{"compound": "ordered CuAlTe0.5Se1.5", "space_group": "C2", "system": "(001) facet, top layer Cu, then Te, from the bulk band edges", "method": "HSE06", "surface ionization energy [eV]": 5.62}